Calculated properties

Formula & Space group & Case & Method & Remark & Result \\
\hline
orthorhombic MgSiO$_{3}$ perovskite & - & Si on the Mg site, in the growth that favours it most & r2SCAN with HSE06 band edges & further charges may be stable & midgap formation energy 2.71 eV \\
tetragonal Ag1 Co2 Hf1 & P4/mmm & - & PET-OMat-S (machine-learned potential) & - & lowest optical phonon frequency at Γ (imaginary shown as negative) 112.0 cm-1 \\